DFT results

[DFT-r2SCAN] baddeleyite-type titanium dioxide, 600 K: lattice thermal conductivity within one 100 nm grain (a) = 4.4 W/(m K), lattice thermal conductivity within one 100 nm grain (b) = 4.8 W/(m K), lattice thermal conductivity within one 100 nm grain (c) = 4.6 W/(m K)